First-principles data

- Zr₄MoIr₃ (I4/mmm): GGA-PBEsol electronic DOS in a window of about ±0.4 eV centered on the Fermi energy 0.493 states/eV per atom
- Ni3Se8 (R-3): GGA-PBEsol formation energy -0.24 eV atom⁻¹
- Sr₃Fe₂(SeO₃)₆ (R3̄c), T = 600 K: r²SCAN+U phonon thermal conductivity (κ_ph) 1.3 W/(m K), lattice contribution to thermal conductivity in the isotopically pure limit 1.3 W/(m K), phonon thermal conductivity κ_ph in grains of size 100 nm 1.2 W/(m K), lattice component of thermal diffusivity 0.53 mm²/s, C_V 2.51 MJ/(m³ K), heat-capacity-weighted relative anharmonic linewidth (% of phonon frequency) 5.1
- CrSn2F6 (P-1): r²SCAN+U+rVV10 number of electrons in occupied 3d states per Cr atom 4.3, chromium 3d band centre (filled states only, valence band top at zero) -1.39 eV, number of electrons in occupied 5s states per Sn atom 1.7, tin 5s band centre (filled states only, valence band top at zero) -4.97 eV, number of electrons in occupied 5p states per Sn atom 0.9, tin 5p band centre (filled states only, valence band top at zero) -5.08 eV
- PrEuCuS₃ (Pnma): r²SCAN total magnetization excluding the 4f moments of praseodymium 0.00 μB per formula unit
- CrMn₂Rh (P4/mmm): r²SCAN log-log slope of magnetic moment versus volume 0.58, bulk modulus under hydrostatic loading 134 GPa
- K₂SrCd₂O₄ (C2/m), neutral Sr on the Cd site, 27-atom supercell: DD-r²SCANH computed widest band gap in the vicinity of the Fermi level 3.842 eV, computed occupied-unoccupied gap 3.842 eV
- RbNaLiAsCl6 (R3): SevenNet-l3i5+D3(BJ) (machine-learned potential) formation energy -1.52 eV atom⁻¹
- KMg₂BiSe (P2/m): r²SCAN+rVV10 mass density 4.11 g/cm^3, decomposition energy ΔE_d (compound minus competing phases) 44 meV/atom, cohesive energy of the solid 2.88 eV atom⁻¹
- Cu₂PtSi (P4/nmm): r²SCAN average volume per atom 12.7 Å³ per atom
- Ta₄FeRh (P4/mcc): r²SCAN average atomic basin volume of tantalum from Bader analysis 16.3 Å^3, average atomic basin volume of iron from Bader analysis 14.7 Å^3, average atomic basin volume of rhodium from Bader analysis 17.9 Å^3
- ordered SrSe₀.₂₅S₀.₇₅ (P4/mmm), T = 600 K: r²SCAN+rVV10 lattice thermal conductivity along the a axis within a single 100 nm grain 3.2 W/(m K), phonon thermal conductivity in the b direction inside one 100 nm grain 3.2 W/(m K), lattice thermal conductivity along the c axis within a single 100 nm grain 2.3 W/(m K)
- Rb3Tb3TeS8 (R-3m): r²SCAN+rVV10 (remark: 4f levels left out) ΔE_hull 18 meV/atom, mass density 4.33 g/cm^3, E_form (SOC) -1.729 eV atom⁻¹
- R-3m PtCoO2(01-12) on R-3m KLuS2(10-14): r²SCAN+rVV10 shortest interfacial contact distance 2.16 Å, interfacial dipole 1.30 eV
- Sc₄Ir₂Si, (0001)-oriented film, around 15 Å in thickness, indices relative to the ordered structure's axes, outermost Sc exchanged for Ti: r²SCAN (remark: doubtful) work function Φ 3.12 eV
- RuSbO₄ (P2₁/c), T = 300 K: r²SCAN cubic force at classical thermal amplitudes (% of harmonic) 13, percentage contribution of four-phonon processes to the scattering of heat-carrying phonons 4, tunnelling contribution as a percentage of thermal conductivity 1
- Cd5Hg2S6Se (Imm2), +2% uniaxial strain along [100]: HSE lowest zone-centre optic mode frequency (negative when imaginary) 25.00 cm⁻¹
- LaCuTe (P-6m2), on the lattice of LaPdTe: r²SCAN lowest zone-centre optic mode frequency (negative when imaginary) -62.89 cm⁻¹
- AgMoTeO6 (P-31c): r²SCAN principal component of the electric field gradient at the silver site 1.55 ×10²¹ V/m², EFG asymmetry parameter η at the Ag site 0.23, principal component of the electric field gradient at the molybdenum site -10.2 ×10²¹ V/m², EFG asymmetry parameter η at the Mo site 0.45, modulus of the molybdenum nuclear quadrupole coupling e²Qq/h 5.41 MHz, maximum molybdenum nuclear quadrupole resonance (NQR) frequency 1.56 MHz
- Sr₂BN₂F (Pnma), electrons as charge carriers: HSE06 + SOC maximum PF/τ at 300 K 3.5 ×10¹⁰ W/(m K² s), maximum PF/τ at 600 K 12 ×10¹⁰ W/(m K² s)
- Cu₄ZrTe₄ (I4̄2m): r²SCAN and r²SCAN+rVV10 (remark: signs depend on the cell's orientation) ionic contribution to the electro-optic coefficient r63 -0.34 pm/V, ionic contribution to the electro-optic coefficient r41 -0.53 pm/V
- MgBeHg₂S₄ (I4̄2m): r²SCAN+SOC average volume per atom 21.6 Å³ per atom
- CaCu₆Si₂ (P4/mmm): r²SCAN incompressibility 118 GPa
- CdGaSbS (R3m), Si substituting for Ga, in the growth limit that most favours this defect: r²SCAN+rVV10 with HSE06 band edges ΔH_f (E_F = E_VBM + E_g/2) 0.49 eV